Lu2VNiO6 (R-3) | DFT (PBEsol) (remark: doubtful) | unit cell volume (hexagonal axes, 30 atoms) 323.4 Å³
TeSeO4 (P42/m) | DFT (r2SCAN) | unit cell volume 378.5 Å³ | number of atoms in the cell 24 | volume per atom 15.77 Å³
NbPTe3Se (P2) | r2SCAN+rVV10 | cell volume (Z = 12) 1845 Å³
β-LiPb (Pm-3m) | r2SCAN+D3(BJ) | unit cell volume (Z = 1) 42.96 Å³ | volume per atom 21.48 Å³
CdSnSeTe (Ima2) | DFT-LDA | volume of the unit cell (16 atoms) 422.4 Å³
ThB4 (P4/mbm) | DFT (r2SCAN) | unit cell volume (20 atoms) 217.2 Å³
CrMn2Ni (P4/mmm) | DFT (PBEsol) (remark: doubtful) | unit-cell volume (4 atoms) 45.36 Å³
MnFeIrO6 (P42nm) | DFT (r2SCAN) | unit cell volume 180.4 Å³ | number of atoms in the cell 18
IrPS (P213) | DFT (PBEsol) | unit cell volume (Z = 4) 178.6 Å³
Bi2Se3 (Cmcm) | r2SCAN+rVV10 | volume of the unit cell (Z = 16) 2326 Å³ | volume per atom 29.07 Å³
MnNiAl2 (P4/mmm) | GAM | unit cell volume (4 atoms) 52.48 Å³
LaPdAs (I41md) | SCAN+rVV10 | unit cell volume (Z = 4) 267.1 Å³